With HSE06+BSE, we obtain for C2H6N10O2 [P-1] a binding energy of the lowest direct exciton of 1.718 eV, an energy of the lowest bright exciton of 3.389 eV and a refractive index at 589 nm with excitons of 1.883. With DFT-r2SCAN, we obtain for neodymium tin oxide [Fd-3m] a distance to the next valence band of 0.00 eV. Calculations on C6H20CuN10 [P-1] with DFT-HSE06 yield a sizes of the largest moments within atomic spheres (Cu) of 0.69 μB. With DFT-r2SCAN, we obtain for BaRh6B4 [P6/mmm] a states at the Fermi level per eV per atom of its element (Ba 5d) of 0.063, a states at the Fermi level per eV per atom of its element (Rh 4d) of 0.32 and a states at the Fermi level per eV per atom of its element (B 2p) of 0.16.